Calculations on Bi<sub>2</sub>CoO<sub>5</sub> (C2/c, monoclinic) with r2SCAN+U yield a splitting between the top valence band and the next same-spin band of 0.00 eV.

With DFT-r2SCAN, we obtain for Bi<sub>3</sub>Pt<sub>3</sub>O<sub>11</sub> (Pn-3, cubic) a G-modulus of 64 GPa and a Young's modulus E of 170 GPa.

With DFT-r2SCAN, we obtain for CsPd(SO<sub>4</sub>)<sub>2</sub> (P-1, triclinic) a zz component of the Cs electric-field-gradient tensor in its principal axis system of -3.67 ×10²¹ V/m², a Cs quadrupolar asymmetry parameter η<sub>Q</sub> of 0.93, an abs(C<sub>Q</sub>) for Cs of 0.304 MHz, a highest Cs NQR frequency of 0.059 MHz, a zz component of the S electric-field-gradient tensor in its principal axis system of -4.36 ×10²¹ V/m² and a S quadrupolar asymmetry parameter η<sub>Q</sub> of 0.91.

With PBEsol+DMFT at 600 K with a fixed double counting, we obtain for NiPd<sub>2</sub>Au (P4/mmm, tetragonal) (double counting: fixed, kelvin: 600) a magnetic-ion share of the DMFT DOS at the gap edge where that share is smaller (0 if gapless or if a wide band sets the gap) of 0.00 %.

With r2SCAN+rVV10 and r2SCAN, we obtain for CuAlCl4 (Pna21) a wavenumber of the most intense Raman band of 347 cm⁻¹, an area percentage of the strongest Raman peak of 30, a Raman scattering efficiency of the most intense mode of 120 ×10⁻⁹ per cm per sr, a Raman efficiency summed over all modes of 390 ×10⁻⁹ per cm per sr and a mean ε<sub>∞</sub> of 3.01.

With DFT-r2SCAN, we obtain for mullite-type Bi<sub>2</sub>Al<sub>4</sub>O<sub>9</sub> an average electron effective mass of 0.60 m0.

Calculations on a substitutional selenium impurity at the sulfur site (Se<sub>S</sub>) in PtS (P4<sub>2</sub>/m, tetragonal) (in the growth environment that most promotes this defect) with r2SCAN with HSE06 band edges yield a defect formation energy of the 0 charge state for E<sub>F</sub> at the valence band edge of 0.28 eV.

Calculations on NiAs-type MgTe (uniaxially strained by -1% along [1-100]) with DFT-PBEsol yield a hole conductivity effective mass (directional harmonic mean) of 0.337 m0, an E(ε) − E(0) of 0.509 meV/atom and a uniaxial stress (tension positive) of -0.623 GPa.

With DFT-r2SCAN, we obtain for La<sub>2</sub>Pd<sub>4</sub>InAl (P-3m1, trigonal) a D(E<sub>F</sub>) of 0.48 per eV per atom.

Calculations on NaAgHgGeSSe<sub>3</sub> (P1, triclinic) (-2% isotropic strain within the (010) plane) with DFT-r2SCAN yield a V/N of 26.1 Å^3/atom.

With r2SCAN+U, we obtain for Li<sub>5</sub>Fe<sub>5</sub>Si<sub>7</sub>O<sub>24</sub> (P1, triclinic) a C<sub>44</sub> of 30.1 GPa, a C<sub>55</sub> of 28.5 GPa, a C<sub>66</sub> of 15.2 GPa, a C<sub>14</sub> of 2.8 GPa, a C<sub>15</sub> of -3.2 GPa and a C<sub>16</sub> of 2.9 GPa.

Calculations on TbNi2P2 (I4/mmm) with DFT-r2SCAN yield an imaginary dielectric function ε<sub>2</sub> (interband only) at 3 eV of 12 and an imaginary dielectric function ε<sub>2</sub> (interband only) at 5 eV of 7.6.

Calculations on NaFeTi<sub>3</sub>O<sub>8</sub> (Cm, monoclinic) with DFT-HSE06 yield a theoretical direct gap E<sub>g</sub>^dir of 3.96 eV, a volumetric mass density of 4.04 g/cm³ and an E<sub>compound</sub> − E<sub>competing</sub> phases of 5 meV/atom. In the lab, NaFeTi3O8 (freudenbergite, C2/m) shows a density of 3.97 g/cm³ (calculated from X-ray cell).

With r2SCAN with HSE06 band edges, we obtain for a substitutional sulfur impurity at the oxygen site (S<sub>O</sub>) in Bi<sub>2</sub>(SeO<sub>3</sub>)<sub>3</sub> (P2<sub>1</sub>/c, monoclinic) (4e Wyckoff site, (x, y, z) = (0.06, 0.05, 0.43)) (remark: further charges may be stable) a 300 K emission peak width (FWHM) for capture of a CBM electron by the +4 charge state of 0.65 eV.

With DFT-r2SCAN, we obtain for Sc8NSe3S3 (R-3m) an unscreened Drude plasma energy of 2.30 eV, a smallest principal value of unscreened ħω_p of 1.56 eV, a first (lowest) plasmon energy of 18.32 eV, a −Re(ε)/Im(ε) at a wavelength of 633 nm of 0.33, an α<sub>s</sub> (opaque sample) of 48 % and a visible transmittance T<sub>vis</sub> at a film thickness of 10 nm of 48 %.

With DFT-r2SCAN, we obtain for PuBN<sub>2</sub> (R-3c, rhombohedral) a V/N of 11.9 Å^3/atom.

With MACE-MPA-0 (machine-learned potential), we obtain for Hf<sub>2</sub>FeIr (P4/mmm, tetragonal) (remark: without LO-TO splitting) a top zone-centre optical mode of 135 cm⁻¹.

Calculations on LaCmO<sub>2</sub>Br<sub>2</sub> (P4mm, tetragonal) with r2SCAN+rVV10 yield an average electron effective mass of 1.10 m0.

Calculations on Zr3Ta3Al2 (R32) with BEEF-vdW yield a mean density of states in a window of roughly ±0.4 eV centred on E<sub>F</sub> of 1.225 states/eV per atom.

With DFT-r2SCAN, we obtain for Sr<sub>2</sub>Ag<sub>6</sub>Ga<sub>3</sub> (R-3c, rhombohedral) a CIE L* of 83, a CIELAB red-green coordinate a* of -2, a b* (CIELAB color) of 6 and a CIELAB chroma of 6.

With r2SCAN+rVV10, we obtain for Tl<sub>2</sub>SeBr<sub>6</sub> (P2<sub>1</sub>/c, monoclinic) a formation energy relative to the convex hull of 0.0 meV/atom, a cohesive energy (E<sub>coh</sub>) of 2.37 eV atom⁻¹, a volumetric mass density of 5.87 g/cm³ and an E<sub>form</sub> (SOC) of -0.512 eV atom⁻¹.

Calculations on Hf<sub>2</sub>MnNi<sub>2</sub> (Immm, orthorhombic) with DFT-r2SCAN yield a V/N of 15.7 Å^3/atom.

With DFT-r2SCAN, we obtain for Sr<sub>4</sub>Hf<sub>3</sub>O<sub>10</sub> (Cmce, orthorhombic) a formation energy relative to the convex hull of 10 meV/atom, a cohesive energy (E<sub>coh</sub>) of 6.78 eV atom⁻¹, a volumetric mass density of 7.15 g/cm³ and an E<sub>form</sub> (SOC) of -3.561 eV atom⁻¹.

With DFT-r2SCAN, we obtain for Sr<sub>2</sub>HgO<sub>2</sub>Br<sub>2</sub> (C2/m, monoclinic) an abs(C<sub>Q</sub>) for O of 7.74 MHz, a highest O NQR frequency of 2.32 MHz, a zz component of the Br electric-field-gradient tensor in its principal axis system of -1.50 ×10²¹ V/m², a Br quadrupolar asymmetry parameter η<sub>Q</sub> of 0.68, an abs(C<sub>Q</sub>) for Br of 11.2 MHz and a highest Br NQR frequency of 6.03 MHz.

With DFT-r2SCAN, we obtain for La<sub>2</sub>(CN<sub>2</sub>)NCl (Cmmm, orthorhombic) (calculated at 300 K) a median phonon group velocity (heat-carrying modes, κ<sub>max</sub> direction) of 1.8 km/s and a median lifetime of phonons carrying heat along the best-conducting direction of 5.6 ps.

With DFT-r2SCAN, we obtain for LuNi<sub>2</sub>Si<sub>2</sub> (I4/mmm, tetragonal) a zz component of the Lu electric-field-gradient tensor in its principal axis system of -1.55 ×10²¹ V/m², a Lu quadrupolar asymmetry parameter η<sub>Q</sub> of 0.00, an abs(C<sub>Q</sub>) for Lu of 130 MHz, a highest Lu NQR frequency of 27.9 MHz, a zz component of the Ni electric-field-gradient tensor in its principal axis system of 0.27 ×10²¹ V/m² and a Ni quadrupolar asymmetry parameter η<sub>Q</sub> of 0.00.

With r2SCAN+rVV10, we obtain for C<sub>10</sub>H<sub>14</sub>MnN<sub>4</sub>O<sub>8</sub> (P-1, triclinic) a formation energy relative to the convex hull of 215 meV/atom, a cohesive energy (E<sub>coh</sub>) of 4.74 eV atom⁻¹ and a volumetric mass density of 1.84 g/cm³.

With DFT-r2SCAN, we obtain for Li<sub>2</sub>MgTl (Fm-3m, cubic) an average atomic basin volume of lithium from Bader analysis of 3.8 Å^3, an average atomic basin volume of magnesium from Bader analysis of 14.5 Å^3 and an average atomic basin volume of thallium from Bader analysis of 53.3 Å^3.

Calculations on C12H14AgN3O3S (Pc) with r2SCAN+rVV10 yield a mean atoms-in-molecules (AIM) charge on Ag of 0.64 e, a mean atoms-in-molecules (AIM) charge on C of 0.19 e, a mean atoms-in-molecules (AIM) charge on O of -1.41 e, a mean atoms-in-molecules (AIM) charge on N of -1.28 e, a mean atoms-in-molecules (AIM) charge on H of 0.13 e and a mean atoms-in-molecules (AIM) charge on S of 3.39 e.

Calculations on C<sub>14</sub>H<sub>6</sub>Ag<sub>2</sub>N<sub>2</sub>NiO<sub>10</sub> (P-1, triclinic) with r2SCAN+rVV10 yield an incompressibility of 29 GPa.

Calculations on InGa<sub>3</sub>P<sub>2</sub>Sb<sub>2</sub> (P-4m2, tetragonal) with DFT-PBEsol yield a V/N of 25.5 Å^3/atom.

With r2SCAN with spin–orbit coupling, we obtain for CuInSeS (Cc, monoclinic) (remark: The undoped crystal's own electrons and holes change the coefficient by 10 μV/K or more up to 10¹⁸ per cm³ at 300 K, up to 10¹⁹ at 600 K and up to 10²⁰ at 900 K, and the second set's often at heavier doping and lower temperature too. Those values, of which some even have their sign reversed, hang on the gap, and on giving electrons and holes the same relaxation time. r2SCAN usually makes a gap too narrow. HSE06 gives these bands a gap of 1.00 eV) an intrinsic conductivity per relaxation time σ/τ at room temperature along the least conductive axis of 0.015 ×10¹⁸ per Ω m s, an intrinsic conductivity per relaxation time σ/τ at 600 K along the least conductive axis of 0.40 ×10¹⁸ per Ω m s and an intrinsic conductivity per relaxation time σ/τ at 900 K along the least conductive axis of 1.4 ×10¹⁸ per Ω m s.